Computed values

1. Im-3m Cr(100) on R-3m CuAlO2(01-12): r²SCAN+rVV10 (remark: this method failed a lab check: work of separation) work of separation per unit area 1.74 J/m2
2. R-3m Bi(0001) on R-3m Bi2Se3(0001): r²SCAN+rVV10 (remark: this method failed a lab check: work of separation) work of separation per unit area 0.32 J/m2
3. Pm-3m NbIr3(110) on Cmcm ZrSi2(001): r²SCAN+rVV10 work of separation per unit area 4.58 J/m2, shortest distance across the interface 2.27 Å, ΔΦ (NbIr3 relative to ZrSi2) 0.23 eV
4. orthorhombic MgTe2O5 (001)/cubic PbS (110) junction: r²SCAN+rVV10 work of separation per unit area 0.372 J/m2, shortest distance across the interface 2.79 Å, interface dipole -0.327 eV